| Formula | Symmetry | Method | Result |
|---|---|---|---|
| Pb3Se4Zn | R-3m | MACE-MPA-0 (machine-learned potential) | conventional cell volume (hexagonal axes) 648.4 Å³; number of atoms in the cell 24 |
| Cu4IrTa | F-43m | DFT (PBEsol) | unit cell volume (24 atoms) 298.0 Å³; volume per atom 12.42 Å³ |